## Ag3Ga2Mg2 (Immm, No. 71)
r2SCAN results
hyperbolic spectral bandwidth Δ(ħω): 0.00 eV
mean imaginary part of the interband dielectric function from 800 to 2500 nm: 49

## Cd6ScZr (P-6m2, No. 187)
r2SCAN results
absorption cross section per unit volume of a small sphere in water from 400 to 700 nm: 20 μm²/μm³
absorption cross section per unit volume of a small sphere in water from 700 to 1350 nm: 5.5 μm²/μm³

## orthorhombic yttrium tungstate, O self-interstitial, in the growth that favours it most
r2SCAN with HSE06 band edges results
formation energy ΔE_f with the Fermi level at the center of the bandgap: 2.15 eV

## O14Pb5Ti5 (P1, No. 1), H in an interstitial position
HSE06 results
remark: further charges may be stable
(0/+) CTL above the VBM: 1.11 eV
(0/+) CTL below the CBM: 0.27 eV

## La2MgO6Zr (C2/m, No. 12)
DD-RSH-CAM results
computed minimum direct band gap: 6.907 eV

## CoRh3Ti4 (P4/mmm, No. 123)
r2SCAN results
imaginary part of the dielectric constant due to interband transitions at 3 eV: 22
imaginary part of the dielectric constant due to interband transitions at 5 eV: 12

## Be2K2Na4O5 (P42/mnm, No. 136), Li substitutional on Be
r2SCAN with HSE06 band edges results
remark: further charges may be stable
no-phonon line energy for electron trapping by the defect in charge state 0: 2.31 eV
reorganization energy for electron capture by the q = 0 defect: 0.90 eV
average phonon energy for electron capture in charge state 0: 60 meV
lower bound on the electron–phonon coupling strength (Huang–Rhys S) for electron capture at defect charge 0: 15.1
classical ΔE_b for nonradiative electron capture at charge 0: 0.55 eV
emission peak energy for radiative electron capture in charge state 0: 1.41 eV

## C8H8O2 (P21/c, No. 14), O vacancy, site 4e at 0.11 0.05 0.87, in equilibrium with the phases into which the crystal would decompose
r2SCAN+rVV10 with HSE06 band edges results
remark: Its formation energy is below zero at every Fermi level, so either the crystal takes up this defect in bulk, or a competing phase that would limit it isn't listed
formation energy E_f of the defect with charge 0 for a Fermi level at the top of the valence band: -0.12 eV

## cobalt disilicide (I4/mcm, No. 140)
optB88-vdW results
remark: without LO-TO splitting
highest Γ-point phonon frequency: 404 cm-1

## C12H15Cl2CoN4O (P-1, No. 2)
r2SCAN+rVV10 results
⟨V_Bader⟩(Co): 7.7 Å^3
⟨V_Bader⟩(C): 10.3 Å^3
⟨V_Bader⟩(O): 20.2 Å^3
⟨V_Bader⟩(N): 11.5 Å^3
⟨V_Bader⟩(H): 5.1 Å^3
⟨V_Bader⟩(Cl): 32.4 Å^3

## MgSe4Y2 (Fd-3m, No. 227), temperature: 300
Boltzmann equation in PET-MAD, on a structure that the potential relaxed and DFT didn't results
mean lattice thermal conductivity κ_L at 300 K (BTE, machine learning potential): 5.80 W/(m K)
lattice thermal conductivity along the most conductive direction at 300 K from the Boltzmann transport equation with a machine-learned potential: 5.80 W/(m K)
MLIP-BTE phonon thermal conductivity at 300 K, minimised over all directions: 5.80 W/(m K)
κ_L anisotropy (max/min) at 300 K from the phonon BTE with an ML potential: 1.00
isotopically pure mean κ_L at 300 K (MLIP, BTE): 5.91 W/(m K)
mean ratio of phonon linewidth to phonon frequency at 300 K from the Boltzmann equation with MLIP force constants: 0.97 %

## beryllium polonide (F-43m, No. 216)
a model fitted to full electron-phonon transport (PBEsol, on bands fitted to HSE06's, with spin-orbit coupling) results
optimised power factor S²σ for hole doping (directional mean, model calibrated on full matrix elements): 36 μW/(cm K²)